Simulation summary

With r2SCAN+rVV10, we obtain for orthorhombic CsInSe2 in Immm a theoretical density of 4.90 g/cm3 and a cohesion energy of 3.33 eV per atom.

Calculations on PrPt3Be in P4mm with PBE yield a theoretical density of 13.87 g/cm3, a decomposition energy (negative if stable) of 31 meV per atom and a total DOS at the Fermi energy of 0.39 per eV per atom.

With r2SCAN+rVV10, we obtain for tetragonal AgAuCs2F6 in P4/mmm a theoretical density of 6.46 g/cm3, a cohesion energy of 3.40 eV per atom and a total DOS at the Fermi energy of 0.183 per eV per atom.

With r2SCAN+rVV10, we obtain for orthorhombic Br4Hg2I2Zn in C222 a theoretical density of 5.57 g/cm3, a decomposition energy (negative if stable) of 23 meV per atom and a cohesion energy of 1.94 eV per atom.